Formula  Symmetry  System  measured  Theory  Remark  Result
Mg2ZnCd3O6  P1  -  -  r2SCAN+D4  doubtful  mean high-frequency relative permittivity 4.316; n_avg (long-wavelength limit, mean over directions) 2.078
orthorhombic Ga4AlP2As3  Imm2, no. 44  -  -  DFT-PBEsol  doubtful  mean high-frequency relative permittivity 11.90; n_avg (long-wavelength limit, mean over directions) 3.449
Hf3SnO8  P2  -  -  HLE16  -  mean high-frequency relative permittivity 4.272; n_avg (long-wavelength limit, mean over directions) 2.067
orthorhombic BaSr3SbBr5  Imm2, no. 44  -1.6% (010) biaxial strain  -  DFT-PBEsol  doubtful  mean high-frequency relative permittivity 4.497; n_avg (long-wavelength limit, mean over directions) 2.121
monoclinic Rb2Li2Cd2Se3S  C2, no. 5  -  -  DFT-PBEsol  -  mean high-frequency relative permittivity 5.131; n_avg (long-wavelength limit, mean over directions) 2.265
CdZn3Se3Te  R3m  -  -  DFT-PBEsol  doubtful  mean high-frequency relative permittivity 8.532; n_avg (long-wavelength limit, mean over directions) 2.921
triclinic Li6Br2ICl3  P1, no. 1  -  -  DFT-r2SCAN  -  mean high-frequency relative permittivity 2.633; n_avg (long-wavelength limit, mean over directions) 1.623
monoclinic Al2Si2S5O  Cm, no. 8  -  -  DFT-PBEsol  -  mean high-frequency relative permittivity 6.678; n_avg (long-wavelength limit, mean over directions) 2.584
monoclinic LaLuTa2O8  C2, no. 5  -  -  DFT-PBEsol  -  mean high-frequency relative permittivity 4.794; n_avg (long-wavelength limit, mean over directions) 2.189
monoclinic NaBiPb2O6  C2/m, no. 12  -  -  DFT-PBEsol  doubtful  mean high-frequency relative permittivity 7.752; n_avg (long-wavelength limit, mean over directions) 2.784
Al2CO  R-3m  -  Al2CO (hexagonal, P63mc): refractive index = 2.16 (at 589 nm, along c)  DFT-PBEsol  doubtful  mean high-frequency relative permittivity 6.073; orientation-averaged phonon thermal conductivity at 300 K 15.19 W/(m·K); κ_lat ⊥ c at 300 K 15.89 W/(m·K); phonon thermal conductivity along the c-axis at 300 K 13.80 W/(m·K); average κL at 300 K (isotopically pure) 15.21 W/(m·K); n_avg (long-wavelength limit, mean over directions) 2.464
trigonal GaB2P2Sb  P3m1, no. 156  -  -  HLE16  doubtful  mean high-frequency relative permittivity 9.508; n_avg (long-wavelength limit, mean over directions) 3.083
MoWN4  Pmm2  -  -  DFT-PBEsol  -  mean high-frequency relative permittivity 14.35; n_avg (long-wavelength limit, mean over directions) 3.788
Co4P4SeS3  R3  -  -  PBEsol+U  -  mean high-frequency relative permittivity 17.91; n_avg (long-wavelength limit, mean over directions) 4.232
Rb2CaMgBi2  P-4m2  -  -  DFT-r2SCAN  doubtful  mean high-frequency relative permittivity 7.103; n_avg (long-wavelength limit, mean over directions) 2.665
Al2O3  Pnma  -  Al2O3 (phase not stated): electronic permittivity = 3.1  DFT-PBEsol  doubtful: the cells may differ in a second way, such as a distortion that only some of them made, so their differences needn't come from the stated change  mean high-frequency relative permittivity 2.936
orthorhombic SrLuAgS3  Cmcm, no. 63  -  -  DFT-PBEsol  -  mean high-frequency relative permittivity 6.850; n_avg (long-wavelength limit, mean over directions) 2.617
triclinic CsVOBrCl3  P1, no. 1  +2% biaxial strain in (100), no Poisson relaxation  -  DFT-PBEsol  doubtful  mean high-frequency relative permittivity 3.510; n_avg (long-wavelength limit, mean over directions) 1.873
tetragonal Ga4CO4  I-4, no. 82  +1.5% strain applied along the [110] axis  -  r2SCAN+D3(BJ)  -  mean high-frequency relative permittivity 4.095; n_avg (long-wavelength limit, mean over directions) 2.024
monoclinic MgZn3S3Se  Cm, no. 8  -  -  r2SCAN+D4  -  mean high-frequency relative permittivity 5.177; n_avg (long-wavelength limit, mean over directions) 2.275
monoclinic Ag2Au2SnPbO4  C2, no. 5  +1% (001) biaxial strain  -  DFT-PBEsol  doubtful  mean high-frequency relative permittivity 9.485; n_avg (long-wavelength limit, mean over directions) 3.080
cubic Rb2LiScF6  Fm-3m, no. 225  same cell size and shape as Rb2LiGaF6  -  DFT (LDA)  -  mean high-frequency relative permittivity 2.413; n_avg (long-wavelength limit, mean over directions) 1.553; birefringence (ne − no) 0.000
monoclinic Na2Pt2P2SO7  Cm, no. 8  -  -  DFT-r2SCAN  -  mean high-frequency relative permittivity 3.368; n_avg (long-wavelength limit, mean over directions) 1.835
tetragonal ZnGa6SnN8  P-42m, no. 111  -  -  DFT-PBEsol  doubtful: two programs disagree under PBEsol  mean high-frequency relative permittivity 6.954; n_avg (long-wavelength limit, mean over directions) 2.637
CsRbAg2Se2  P4mm  on the lattice of CsRbNa2Se2  -  DFT-PBEsol  doubtful  mean high-frequency relative permittivity 6.687; n_avg (long-wavelength limit, mean over directions) 2.586
orthorhombic Cs2SeS2  Cmc21, no. 36  -  -  DFT-r2SCAN  -  mean high-frequency relative permittivity 3.844; n_avg (long-wavelength limit, mean over directions) 1.961
monoclinic CuNbO3  C2/m, no. 12  +1.5% (100) biaxial strain  -  DFT-r2SCAN  doubtful  mean high-frequency relative permittivity 5.694; n_avg (long-wavelength limit, mean over directions) 2.386
Sr3TaN3  Cmcm  on the lattice of Ca3TaN3  -  DFT-PBEsol  doubtful  mean high-frequency relative permittivity 7.862; n_avg (long-wavelength limit, mean over directions) 2.804
monoclinic AgGeNS  C2/c, no. 15  -  -  DFT-PBEsol  doubtful  mean high-frequency relative permittivity 7.183; n_avg (long-wavelength limit, mean over directions) 2.680
monoclinic Na2Li2ZrO4  C2/m, no. 12  -  -  r2SCAN+D3(BJ)-ATM  -  mean high-frequency relative permittivity 3.073; n_avg (long-wavelength limit, mean over directions) 1.753
rhombohedral CaZn3SeTe3  R3m, no. 160  4 GPa  -  DFT-r2SCAN  -  mean high-frequency relative permittivity 6.556; n_avg (long-wavelength limit, mean over directions) 2.560; birefringence (ne − no) -0.140
hexagonal InAlS3  P63/mmc, no. 194  +1% (10-10) biaxial strain  -  DFT-PBEsol  doubtful  mean high-frequency relative permittivity 7.686; n_avg (long-wavelength limit, mean over directions) 2.772